Computed values

[r2SCAN+rVV10] HgGa₂Br₆ (mercury gallium bromide) in C2/c: VBM-referenced center of mass of the occupied Br 4p partial DOS = -3.96 eV
[r2SCAN+rVV10] CsGdTe₂ (cesium gadolinium telluride) in R-3m: VBM-referenced center of mass of the occupied Te 5s partial DOS = -10.08 eV, n(Te 5p) per atom summed over filled states = 4.8, VBM-referenced center of mass of the occupied Te 5p partial DOS = -1.52 eV
[r2SCAN+rVV10] CoIn2Se4 in I-4: VBM-referenced center of mass of the occupied Se 4p partial DOS = -2.42 eV
[r2SCAN+rVV10] Rb₄SnGeSe₆ in P1: VBM-referenced center of mass of the occupied Ge 4s partial DOS = -8.98 eV, n(Ge 4p) per atom summed over filled states = 2.3, n(Se 4p) per atom summed over filled states = 4.8, VBM-referenced center of mass of the occupied Se 4p partial DOS = -1.25 eV